r2SCAN+rVV10 predicts that SeO₂ in P2₁2₁2₁ (remark: without LO-TO splitting) has a top zone-centre optical mode of 969 cm^-1.

HSE06 predicts that V_O-Hf_Si in alpha-quartz SiO₂ in P3₂21 (remark: Hf_Si–v_O(+2) may not be converged) has a binding energy for Hf_Si (q = 0) + V_O (q = +2) ⇌ (Hf_Si-V_O) (q = +2) (energy cost of separating the pair) of 1.61 eV.

r2SCAN gives Bi₄MgO₈ in P1 (remark: signs depend on the cell's orientation) a SHG coefficient d14 of -2.53 pm/V, a SHG coefficient d13 of -2.39 pm/V, a SHG coefficient d12 of 0.29 pm/V and a SHG coefficient d23 of 0.10 pm/V.

r2SCAN gives Na₂Mg₃Pb₂ in P4̄2c a magnetic moment per atom of 0.0 Bohr magnetons per atom.

PET-OMat-S (machine-learned potential) predicts that Y2In3Ga3N8 in P3m1 has a lowest Γ-point phonon frequency excluding acoustic modes (imaginary reported as negative) of 33.50 cm^-1.

r2SCAN gives SrAg₂Al₂ in I4/mmm a ρλ along the worst axis of 13.3 ×10⁻¹⁶ Ω m².

HSE06+SOC predicts that holes in antiperovskite Ca3SnO in Pm-3m has a largest ratio of power factor to scattering time at 300 K with a thermopower of at least 100 μV/K in magnitude of 2.9 ×10¹⁰ W/(m K² s), a largest ratio of power factor to scattering time at 600 K with a thermopower of at least 100 μV/K in magnitude of 9.6 ×10¹⁰ W/(m K² s) and a largest ratio of power factor to scattering time at 900 K with a thermopower of at least 100 μV/K in magnitude of 24 ×10¹⁰ W/(m K² s).

PBEsol predicts that MgTiRhTl in F4̄3m has an E_f of -0.2 eV/atom.

r2SCAN+U gives SrBiFeTiO₆ in R3 (T = 300 K) a third-order force as a percentage of the second-order force for classical thermal displacements of 15, a four-phonon share of heat-carrying phonon scattering in per cent of 15 and a 100 × κC/(κP + κC) of 19.

r2SCAN gives WFe₂Ni₉ in P4/mmm an E_f of -0.1 eV/atom.

r2SCAN gives YZnAl in P6̄m2 a density of states at the Fermi level of 0.61 per eV per atom.

r2SCAN+rVV10 predicts that Cr(110) on La2SiO5(−101) (X1 oxyorthosilicate structure) (remark: this method failed a lab check: a work of adhesion's change between two substrates) has a work of separation W_sep of 1.50 J m⁻², a work of adhesion (lesser of the work of separation and twice the metal surface energy) of 1.50 J m⁻² and a Young contact angle θY of 121 °.

PBEsol gives Ba₂H₂BrCl₃ in Pm an E_f of -1.9 eV/atom.

WC predicts that SrPt₂ in Fd3̄m has a DOS near EF (about ±0.2 eV) of 0.690 states/eV per atom.

r2SCAN+rVV10 gives CsAgO in I4/mmm a convex hull distance ΔE_hull of 0.0 meV atom⁻¹, an E_coh per atom of 3.15 eV/atom and a crystal density of 5.42 g/cm^3. In the lab, CsAgO (KAgO type, I-4) shows a density of 5.1 g/cm³ (directly measured density).

r2SCAN+rVV10 with HSE06 band edges predicts that the 2D heterostructure SnSe₂/MoSi₂N₄ (remark: this method failed a lab check: barrier for holes) has an Ev(MoSi₂N₄) - Ev(SnSe₂) of 0.506 eV.

r2SCAN gives ZnInAsSe in Pca21 a shear modulus μ of 28 GPa and a Young's modulus of 73 GPa.

r2SCAN gives TaNb2WCo8 in P3m1 a volume per atom of 12 A^3/atom.

RPBE predicts that the (0001) surface of GeSb in R3m (slab: large) has a COOH adsorption energy using the revised PBE functional of Hammer, Hansen and Nørskov of 0.12 eV, a HCOO adsorption energy using the revised PBE functional of Hammer, Hansen and Nørskov of -0.23 eV and a RPBE adsorption energy difference (COOH minus HCOO) of 0.35 eV.

r2SCAN+rVV10 gives BiGeRuO₇ in P1 a crystal density of 6.57 g/cm^3, a ΔE vs. competing phases of 25 meV atom⁻¹, an E_coh per atom of 4.63 eV/atom and a DOS(EF) of 0.14 per eV per atom.

r2SCAN predicts that Ba4SnF10 in I4/m has a bulk modulus (K) of 64 GPa.

r2SCAN+D3(BJ) predicts that W₂Mo₂S₅Te₃ in P3m1 has an E_f of -0.7 eV/atom.

r2SCAN+rVV10 with HSE06 band edges predicts that Eu on In's site in wurtzite InP in P63mc (in the growth that favours it most) has a defect formation energy at the valence band maximum (q = +1) of 2.46 eV, a defect formation energy at the valence band maximum (q = 0) of 1.95 eV and a defect formation energy at the valence band maximum (q = -1) of 2.69 eV.

G0W0+BSE gives RuO₄ in C2/c (at a pressure of 1.5 GPa) a lowest bright exciton energy of 3.725 eV.

r2SCAN predicts that the (100) surface of Sc₃ZrO in Cm (a half layer of O termination above Zr and, on the other side, a half layer of O termination above Sc₃Zr, O and Sc) has an average surface formation energy of 1.47 J m⁻² and an average of the principal surface stresses (mean of both faces, tension positive) of 0.2 N/m.

r2SCAN+rVV10 predicts that the (101) surface of SrPd2Bi2 in P4/nmm (ending in PdBi over PdBi and Sr) has a work function of 4.4 eV.

r2SCAN gives Ti₂TcAl in Pmma a crystal density of 5.93 g/cm^3, a ΔE vs. competing phases of 6 meV atom⁻¹ and a DOS(EF) of 0.27 per eV per atom.

r2SCAN's bands fitted to HSE06's (with spin-orbit coupling) predicts that Sb₂TeSe₂ in R3m (temperature: 600, bands: hse06, doping: 19) has an Eg used (HSE06+SOC, < 0 for band overlap) of 0.32 eV.

r2SCAN+rVV10 gives RbNp₂Br₇ in Cmmm a magnetization of 0.26 T.

vdW-DF2 predicts that Ta₂Ni₃PdAu₂ in Ibam (Ibam chemical order, 50% hetero-pairs) (remark: doubtful: it includes the strain energy of another functional's geometry) has an E_f of 0.0 eV/atom.

r2SCAN+rVV10 predicts that Fe₂TaTe₃ in P2₁/m has a DOS at EF with SOC of 0.21 per eV per atom.

r2SCAN predicts that Sr₂CeTa₂N₆ in I4/mmm has an average QTAIM charge of Sr of 1.51 e, an average QTAIM charge of Ce of 2.11 e, an average QTAIM charge of Ta of 2.45 e and an average QTAIM charge of N of -1.67 e.